Simulation summary

crystal; method; remark; electron barrier [eV]; hole barrier [eV]
film of ThTe(110) (Pm3̄m) on Zn₂PN₃(100) (Cmc2₁); r2SCAN+rVV10 with HSE06 band edges; this method failed a lab check: a barrier's change between two metals on one substrate; 1.60; 2.61